First-principles data

ZrTi3N4 (space group C2/m) / DFT-PBEsol / cell volume V (16 atoms) 159.4 Å³
monoclinic Ir2ZrSc (space group C2/m) / PET-MAD-S 1.6 (machine-learned potential) / cell volume V 138.7 Å³ / number of atoms in the cell 8
Rb4PbSnGe2 (space group I-4) / r²SCAN+rVV10 / cell volume V (64 atoms) 2403 Å³
Cu3Au-type PtCu3 / DFT (LDA) / cell volume V 47.74 Å³ / number of atoms in the cell 4 / volume per atom 11.93 Å³
tetragonal Ni8CrV (space group P4/m) / DFT-PBEsol / cell volume V 105.5 Å³ / number of atoms in the cell 10
trigonal AlBaAs2O8 (space group P-3m1) / SCAN+rVV10 / cell volume V (12 atoms) 175.8 Å³
tetragonal GaMoHf4 (space group P4/mcc) / hybrid DFT (HSE06) / cell volume V (Z = 2) 241.6 Å³
Si / DFT-PBE / cell volume V 163.5 Å³ / number of atoms in the cell 8
YBi2O4Br (space group P4/mmm) / rev-vdW-DF2 / cell volume V 139.4 Å³ / number of formula units Z 1 / volume per atom 17.42 Å³
tetragonal Cd4CsP2As (space group P4/mmm) / DFT (r2SCAN) / cell volume V (Z = 1) 216.4 Å³
HfMoN2 (space group P-6m2) / PET-MAD-S 1.6 (machine-learned potential) / cell volume V 42.40 Å³ / number of atoms in the cell 4
monoclinic PbGeSi4 (space group Cm) / hybrid DFT (HSE06) / cell volume V 277.6 Å³ / number of formula units Z 2
triclinic Ir2CrMnLaAs12 (space group P-1) / SevenNet-0 (machine-learned potential) / cell volume V 315.6 Å³ / number of atoms in the cell 17
ZrNbGa (space group I4/mmm) / DFT-PBEsol / cell volume V (Z = 4) 220.8 Å³ / volume per atom 18.40 Å³
rhombohedral Cr3MoGe4 (space group R3) / DFT-PBEsol / cell volume V (hexagonal axes, 24 atoms) 327.6 Å³
trigonal Zr10SiAsSb6 (space group P-31m) / DFT (r2SCAN) / cell volume V (18 atoms) 380.4 Å³ / volume per atom 21.13 Å³
tetragonal Tl2Au (space group I4/mcm) / DFT-PBEsol / cell volume V (Z = 4) 291.3 Å³
monoclinic BiK2SbO4 (space group C2) / DFT-PBEsol / cell volume V (Z = 2) 297.7 Å³
orthorhombic SnSi11 (space group Pmm2) / AM05 / cell volume V (Z = 1) 255.2 Å³
tetragonal PtLaSi (space group I41md) / DFT (r2SCAN) / cell volume V (Z = 4) 266.5 Å³ / volume per atom 22.21 Å³
tetragonal Nb2TaSi2 (space group P4/mbm) / DFT-PBEsol / cell volume V 155.2 Å³ / number of formula units Z 2 / volume per atom 15.52 Å³
Hf10Pt3B17 (space group Amm2) / DFT (r2SCAN) / cell volume V (Z = 4) 1316 Å³
TiReS4 (space group P-6m2) / rev-vdW-DF2 / cell volume V 109.4 Å³ / number of formula units Z 1 / volume per atom 18.23 Å³
rhombohedral GdSb5O12 (space group R-3m) / DFT (r2SCAN) / cell volume V (hexagonal axes) 738.2 Å³ / number of atoms in the cell 54
AlAs / PBE+D3(BJ) / cell volume V 185.5 Å³ / number of formula units Z 4 / volume per atom 23.19 Å³
orthorhombic UCr2O6 (space group Fddd) / r²SCAN+rVV10 / cell volume V (Z = 8) 794.9 Å³ / volume per atom 11.04 Å³
MgMnGe2O6 (space group C2/c) / r²SCAN+U / cell volume V (Z = 4) 456.0 Å³ / volume per atom 11.40 Å³
TaNi3Ge2 (space group P63/mmc) / PET-OMat-S (machine-learned potential) / cell volume V 157.8 Å³ / number of atoms in the cell 12
MnVSe3F (space group C2/m) / r²SCAN+rVV10 / cell volume V 2722 Å³ / number of atoms in the cell 144
rhombohedral MoTiN2 (space group R-3m) / SevenNet-l3i5 (machine-learned potential) / cell volume V (hexagonal axes, 12 atoms) 119.5 Å³ / volume per atom 9.955 Å³
cubic Zn3Zr (space group Pm-3m) / DFT (LDA) / cell volume V 62.17 Å³ / number of atoms in the cell 4
tetragonal Mo3Ta (space group P4/mmm) / TM / cell volume V (4 atoms) 64.38 Å³